DFT results

crystal; space group; theory; remark; result
AlLa3O; P4/mmm; MACE-MPA-0 (machine-learned potential); -; "unit-cell volume 122.0 Å³; number of formula units Z 1; volume per atom 24.40 Å³"
alpha-Zn2V2O7; C2/c; PET-OMAD-S (machine-learned potential); -; "unit-cell volume 586.4 Å³; number of atoms in the cell 44"
AgGaSe2; P-4m2; DFT (r2SCAN); -; "unit-cell volume 99.25 Å³; number of formula units Z 1"
GaP; P63/mmc; GFN1-xTB (tight binding); -; "unit-cell volume 75.54 Å³; number of atoms in the cell 4"
Al4GaIn3O12; R3; SevenNet-l3i5 (machine-learned potential); -; "unit-cell volume (hexagonal axes, 60 atoms) 618.1 Å³; volume per atom 10.30 Å³"
monazite-type CrSrO4; -; AM05; -; unit-cell volume (24 atoms) 346.6 Å³
Bi3O4Cl; C2/c; MS2; -; "unit-cell volume 597.8 Å³; number of formula units Z 4; volume per atom 18.68 Å³"
TiZrO4; I-4m2; DFT-PBEsol; doubtful; unit-cell volume (12 atoms) 153.3 Å³
LaK2RbBr6; R3; DFT-PBEsol; -; "unit-cell volume (hexagonal axes) 1216 Å³; number of atoms in the cell 30"
K5AuAs2; P63/mmc; r2SCAN+rVV10; -; unit-cell volume (16 atoms) 535.7 Å³
Sn3GeO4; Cm; rVV10; -; "unit-cell volume 285.8 Å³; number of formula units Z 2"
AlKC2O6; R-3; DFT (r2SCAN); -; unit-cell volume (hexagonal axes, Z = 3) 341.5 Å³